{"compound": "orthorhombic Cs2Cu2Se4Zr", "space_group": "No. 21", "method": "r2SCAN+rVV10", "unit cell volume [Å³]": 504.7, "number of atoms in the cell": 18, "volume per atom [Å³]": 28.04}
{"compound": "rhombohedral BaO3Sn", "space_group": "No. 166", "method": "DFT (r2SCAN)", "unit cell volume (hexagonal axes, 45 atoms) [Å³]": 694.4, "volume per atom [Å³]": 15.43}
{"compound": "MoSi2-type AlAu2", "space_group": "I4/mmm", "method": "DFT-PBE", "unit cell volume [Å³]": 101.8, "number of formula units Z": 2}
{"compound": "AlB2-type Al2Th", "method": "DFT (r2SCAN)", "unit cell volume [Å³]": 70.35, "number of formula units Z": 1}
{"compound": "tetragonal Ba2O6SnTi", "space_group": "No. 123", "method": "PET-MAD-S 1.6+D3(BJ) (machine-learned potential)", "unit cell volume (10 atoms) [Å³]": 133.3}
{"compound": "tetragonal BaCl5Tl3", "space_group": "No. 139", "method": "DFT (r2SCAN)", "unit cell volume (Z = 4) [Å³]": 1093}
{"compound": "hexagonal AlAuLu", "space_group": "No. 189", "method": "DFT (r2SCAN)", "unit cell volume (Z = 3) [Å³]": 178.1}
{"compound": "orthorhombic CeRhSi2", "space_group": "No. 63", "method": "DFT (r2SCAN)", "unit cell volume (16 atoms) [Å³]": 296.3}
{"compound": "trigonal C2KLi2NaO6", "space_group": "No. 147", "method": "r2SCAN+rVV10", "unit cell volume [Å³]": 145.7, "number of formula units Z": 1}
{"compound": "monoclinic AlCd2Pd", "space_group": "No. 6", "method": "MACE-MPA-0 (machine-learned potential)", "unit cell volume (8 atoms) [Å³]": 154.7, "volume per atom [Å³]": 19.34}
{"compound": "trigonal S2Se2Sn3Te2", "space_group": "No. 156", "method": "rev-vdW-DF2", "unit cell volume (9 atoms) [Å³]": 242.4, "volume per atom [Å³]": 26.94}
{"compound": "O2V(R)", "method": "SevenNet-0 (machine-learned potential)", "remark": "doubtful: it relaxed to a cell whose proportions differ from the given one's by over 8%", "unit cell volume [Å³]": 61.88, "number of formula units Z": 2}